Calculated properties

L12 Ni3Ge in Pm-3m, No. 221 (compare: elements) was studied in PBEsol, where its V_PBEsol equals 10.95 Å³/atom and its energy of formation ΔEf (GGA-PBEsol) equals -0.343 eV atom⁻¹. Measurements on it find a formation enthalpy of -117 kJ/mol.